When zircon-type cerium orthovanadate (calculated at 300 K) is calculated with r2SCAN+U, the phonon frequency below which 50% of the heat is carried is 61 1/cm and the phonon frequency below which 90% of the heat is carried is 162 1/cm.
When Ba2O3Zn [Immm] (+2% strain along the [100] axis, no transverse cell relaxation) is calculated with PBEsol, the reciprocal of the direction-averaged inverse hole effective mass is 1.460 m₀, the strain-induced change in total energy is 2.163 meV/atom and the σ (uniaxial, tension positive) is 2.270 GPa.